{"compound": "InSbSe2", "space_group": "R-3m", "system": "(10-10) surface, d_slab = 7.2 Å", "method": "HSE12s", "surface electron affinity χ [eV]": 4.1}
{"compound": "C6H2Cl3OTl", "space_group": "C2/c", "system": "(20-1) surface, top layer HCl (out of TlHOCl), then C, C, Cl (out of HCl), C, C, H (out of HCl), C, C, TlO (out of TlHOCl) and Cl, from the bulk band edges", "method": "r²SCAN+rVV10", "surface electron affinity χ [eV]": 2.8}
{"compound": "BaAg2SnSe4", "space_group": "I222", "system": "(001) surface, top layer AgSe2, then BaSn, from the bulk band edges", "method": "HSE06 hybrid DFT", "surface electron affinity χ [eV]": 4.0}
{"compound": "Sn5O2(PO4)2", "space_group": "P-1", "system": "(010) surface, ending in O over O and 2 Sn, from the bulk band edges", "method": "HSE06 hybrid DFT", "surface electron affinity χ [eV]": 3.0}
{"compound": "Hf7ZrO16", "space_group": "P1", "system": "(110) surface, top layer 4 O, then 2 O and HfZr, from the bulk band edges", "method": "r2SCAN meta-GGA", "surface electron affinity χ [eV]": 1.5}
{"compound": "Ho2O3", "space_group": "Ia-3", "system": "(111) surface, top layer 3 O, then 3 O and 3 O, from the bulk band edges", "method": "HSE06 hybrid DFT", "remark": "4f levels left out", "surface electron affinity χ [eV]": 1.4}
{"compound": "PbS3", "space_group": "P21/m", "system": "(001) surface, top layer S, then S and S, from the bulk band edges", "method": "r²SCAN+rVV10", "surface electron affinity χ [eV]": 4.6}
{"compound": "BaCaZnAs2", "space_group": "Cmc21", "system": "(110) surface, d_slab = 4.2 Å", "method": "TM", "surface electron affinity χ [eV]": 1.9}
{"compound": "B1 PbSe", "system": "(210) surface, top layer PbSe, then PbSe, from the bulk band edges", "method": "HSE06 hybrid DFT", "surface electron affinity χ [eV]": 3.9, "experiment": "PbSe (Fm-3m): surface electron affinity 4.2 eV"}
{"compound": "In4GaAs4Sb", "space_group": "I-4m2", "system": "(100) surface, d_slab = 4.3 Å", "method": "HSE06 hybrid DFT", "surface electron affinity χ [eV]": 3.8}
{"compound": "C3H12Li2N6O7S", "space_group": "C2/c", "system": "(100) surface, ending in H over HON, from the bulk band edges", "method": "r²SCAN+rVV10", "surface electron affinity χ [eV]": 0.2}
{"compound": "Ba3CaSn2", "space_group": "Ibam", "system": "(110) surface, top layer a half layer of Ba, then Ba, from the bulk band edges", "method": "HSE06 hybrid DFT", "surface electron affinity χ [eV]": 1.7}